DFT results

## V₉S (Cmcm, #63)
r²SCAN results
total magnetic moment: 0.00 μB per formula unit

## CaZr₅O₁₁ (Cmcm, #63)
r²SCAN results
net moment: 0.00 μB/formula unit

## LuYAl₂O₆ (Pmc2₁, #26)
r²SCAN results
total magnetic moment: 0.00 μB/formula unit

## CeLaFe2Pb2 (P4mm)
PBEsol results
remark: doubtful; another spin order may be lower
total magnetic moment per formula unit: 2.93 μB

## Mo₃Te₃Br (R3̄, #148)
r²SCAN+rVV10 results
net moment per formula unit: 0.00 μB

## NdDyTe2 (P63mc)
r²SCAN+rVV10 results
remark: 4f moments left out
net magnetic moment: 0.00 μB per formula unit

## CoAu₃ (I4/mmm, #139)
PBEsol results
remark: not the ground state
total spin moment per formula unit: 1.79 μB

## Cs₃NbO₄ (Imm2, #44)
r²SCAN+rVV10 results
total magnetic moment: 0.00 μB per formula unit

## LiBeN (P-6m2)
r²SCAN+rVV10 results
magnetic moment: 0.00 μB per formula unit

## InBAs₂ (I4̄2d, #122)
r²SCAN+rVV10 results
magnetic moment per formula unit: 0.00 μB

## YCoFeO₄ (P1̄, #2)
r²SCAN results
magnetic moment: 0.00 μB/formula unit

## LiBiS₂ (R3̄m, #166)
r²SCAN results
net moment per formula unit: 0.00 μB

## VMoO₅ (vanadyl molybdate) (P4/n, #85)
rev-vdW-DF2 results
remark: other calculations of this phase find no net moment
magnetic moment per formula unit: 0.68 μB

## Cs₂NaVCl₆ (Fm3̄m, #225)
r²SCAN+U+rVV10 results
net moment per formula unit: 2.0 μB

## W₂TeSeS₂ (Pm, #6)
r²SCAN+rVV10 results
total magnetic moment per formula unit: 0.00 μB

## LiNiRuO₄ (P2/c, #13)
r²SCAN+U results
remark: the magnetic order is undecided
magnetic moment: 0.00 μB per formula unit